Simulation summary

Ge3Si4 (R3m) was studied in DFT (LDA), where its cell volume V (hexagonal axes) equals 859.0 Å³ and its number of formula units Z equals 6.
Within PET-OMat-S (machine-learned potential), NaLi2AsBr6 (R-3) is found to have a unit-cell volume (hexagonal axes) of 846.7 Å³, a number of formula units Z of 3 and a volume per atom of 28.22 Å³.